DFT results

Q: What does GGA-PBEsol give for hexagonal HfNbAl$_3$C$_4$ (P$\bar{6}$m2, No. 187)?
A: The volume of the conventional unit cell is 204.0 Å³ and the number of formula units Z is 2.

Q: What does r²SCAN give for monoclinic lithium azide (C2/m, No. 12)?
A: The volume of the conventional unit cell is 85.55 Å³ and the number of formula units Z is 2.

Task: estimate the r2SCAN+U result for BeCoCr4O8 (F-43m).
Answer: volume of the conventional unit cell 540.4 Å³ and number of atoms in the cell 56

Task: estimate the r²SCAN result for tetragonal LaZrPd$_2$ (P4/mmm, No. 123).
Answer: volume of the conventional unit cell (Z = 1) 86.20 Å³

Task: estimate the vdW-DF3-opt2 result for tetragonal Zr$_2$Pd$_2$InSb (I$\bar{4}$2d, No. 122).
Answer: volume of the conventional unit cell (24 atoms) 511.7 Å³ and volume per atom 21.32 Å³

Task: estimate the HSE result for trigonal bismuth oxytelluride (P$\bar{3}$m1, No. 164).
Answer: volume of the conventional unit cell (5 atoms) 104.4 Å³ and volume per atom 20.87 Å³

Task: estimate the r²SCAN result for monoclinic CuSnAsSe$_3$ (P2$_1$/m, No. 11).
Answer: volume of the conventional unit cell 287.0 Å³ and number of atoms in the cell 12

Task: estimate the r²SCAN result for monoclinic CrFe$_3$As$_4$ (Pm, No. 6).
Answer: volume of the conventional unit cell (Z = 1) 118.9 Å³

Task: estimate the PET-OMat-S (machine-learned potential) result for tetragonal Au$_3$Mg$_4$ (I4/mmm, No. 139).
Answer: volume of the conventional unit cell 265.1 Å³ and number of atoms in the cell 14

Task: estimate the r²SCAN result for monoclinic BaCaNi (P2$_1$/m, No. 11).
Answer: volume of the conventional unit cell (Z = 2) 211.9 Å³ and volume per atom 35.32 Å³

Q: What does PBE+D3(BJ) give for rhombohedral SnZnSe$_2$ (R3m, No. 160)?
A: The volume of the conventional unit cell (hexagonal axes) is 322.6 Å³, the number of atoms in the cell is 12 and the volume per atom is 26.88 Å³.

Q: What does GGA-PBE give for L12 NbZn$_3$ (Pm$\bar{3}$m, No. 221)?
A: The volume of the conventional unit cell (Z = 1) is 60.72 Å³ and the volume per atom is 15.18 Å³.

Task: estimate the PET-OMat-S (machine-learned potential) result for tetragonal V$_8$Co (I4/mmm, No. 139).
Answer: volume of the conventional unit cell (Z = 2) 234.0 Å³ and volume per atom 13.00 Å³

Q: What does r²SCAN give for Pd2Pt4Ge3 (Amm2)?
A: The volume of the conventional unit cell (18 atoms) is 276.5 Å³.

Task: estimate the PET-OMat-S (machine-learned potential) result for Cr4GaSiC2 (P-6m2).
Answer: volume of the conventional unit cell 87.03 Å³ and number of atoms in the cell 8

Q: What does r²SCAN give for tetragonal Lu$_3$Ru$_2$Al (P4/mmm, No. 123)?
A: The volume of the conventional unit cell is 116.9 Å³ and the number of atoms in the cell is 6.